crystal	space group	theory	remark	result
niobium molybdenum silicide (Nb2MoSi2)	P4/mbm	DFT-HSE06	-	unit cell volume (10 atoms) 151.4 Å³; volume per atom 15.14 Å³
Cd2Zn4S3Se3	Cm	PET-MAD-S 1.6 (machine-learned potential)	-	unit cell volume (Z = 2) 550.8 Å³
Sr-Mg-Pd compound SrMg3Pd2	P6/mmm	PET-OMat-S (machine-learned potential)	-	unit cell volume 134.7 Å³; number of formula units Z 1
TaSeS	P3m1	rev-vdW-DF2	-	unit cell volume (Z = 2) 124.6 Å³; volume per atom 20.77 Å³
Ti-Nb-Sn compound TiNb2Sn	P42/mmc	DFT-PBEsol	-	unit cell volume (Z = 2) 143.4 Å³
tin molybdenum sulfide (SnMo3S8)	P-6m2	PBE+D3(BJ)	-	unit cell volume 220.1 Å³; number of formula units Z 1
barium gadolinium technetium oxide (Ba4GdTc3O12)	C2/m	DFT-r2SCAN	-	unit cell volume 598.0 Å³; number of formula units Z 2
Ti3Ru3As2P	P-62m	r2SCAN+rVV10	-	unit cell volume (Z = 1) 128.8 Å³
hexagonal InN	-	PW91	-	unit cell volume (Z = 2) 65.27 Å³
Ga2AlPAs2	I-4m2	PET-MAD-S 1.6 (machine-learned potential)	-	unit cell volume (12 atoms) 263.6 Å³
titanium tin tungsten oxide (TiSnWO7)	C2	r2SCAN+rVV10	-	unit cell volume 455.6 Å³; number of atoms in the cell 40
silver cadmium gallium telluride (AgCdGaTe3)	Cm	r2SCANh	-	unit cell volume 385.4 Å³; number of atoms in the cell 12
Mn-Co-Pt compound MnCoPt2	P4/mmm	DFT-PBEsol	not the ground state	unit cell volume (4 atoms) 53.06 Å³
Ti3VO8	P63mc	DFT-PBEsol	-	unit cell volume 261.9 Å³; number of formula units Z 2
thorium platinum germanide (ThPt2Ge2)	P4/nmm	DFT-PBEsol	-	unit cell volume 186.9 Å³; number of formula units Z 2
magnesium iridium oxide (Mg3IrO6)	R3	DFT-r2SCAN	-	unit cell volume (hexagonal axes, Z = 3) 313.2 Å³
Ga4TeSeS2	P1	rev-vdW-DF2	-	unit cell volume 400.4 Å³; number of formula units Z 2
cadmium oxide (CdO)	P42/mnm	PBE+D3(BJ)	-	unit cell volume (8 atoms) 140.4 Å³; volume per atom 17.55 Å³
cobalt titanium silicide (Co6TiSi4)	P-6m2	CHGNet 0.3.0 (machine-learned potential)	-	unit cell volume 128.9 Å³; number of atoms in the cell 11; volume per atom 11.72 Å³
Tl2HSCl	P4mm	r2SCAN+SOC	-	unit cell volume 124.8 Å³; number of atoms in the cell 5
Y2ScBN4	Pmmm	DFT-PBEsol	-	unit cell volume 95.90 Å³; number of formula units Z 1; volume per atom 11.99 Å³
orthorhombic perovskite TbScO3	-	DFT-HSE06	-	unit cell volume 245.8 Å³; number of atoms in the cell 20
silver beryllium tin sulfide (Ag2BeSnS4)	I-4	DFT-r2SCAN	-	unit cell volume (16 atoms) 339.7 Å³; volume per atom 21.23 Å³
Fe-Pt-Co compound Fe2PtCo	Pmm2	DFT-PBEsol	-	unit cell volume 146.0 Å³; number of formula units Z 3; volume per atom 12.16 Å³
yttrium copper silicide (Y3Cu4Si4)	Immm	r2SCAN+rVV10	-	unit cell volume 365.2 Å³; number of atoms in the cell 22
Pt5In2	Cccm	DFT-r2SCAN	-	unit cell volume (Z = 4) 478.1 Å³
Mg-Co-Sn compound MgCoSn4	P4/mmm	DFT-r2SCAN	-	unit cell volume 142.8 Å³; number of atoms in the cell 6
Ta-Ru-In compound Ta3Ru2In3	P-62m	DFT-PBEsol	-	unit cell volume (8 atoms) 142.6 Å³
Pb2VO2(SeO3)2Cl	P21	MS2	-	unit cell volume 442.1 Å³; number of atoms in the cell 28; volume per atom 15.79 Å³
ordered W0.5Mo0.5Se1.5Te0.5	P3m1	rev-vdW-DF2	-	unit cell volume (6 atoms) 130.2 Å³; volume per atom 21.71 Å³
SnGe	P63/mmc	GFN1-xTB (tight binding)	doubtful: it relaxed to a cell whose proportions differ from the given one's by over 8%	unit cell volume 85.89 Å³; number of atoms in the cell 4
potassium sodium mercury fluoride (KNaHgF6)	P312	DFT-PBEsol	-	unit cell volume 162.6 Å³; number of formula units Z 1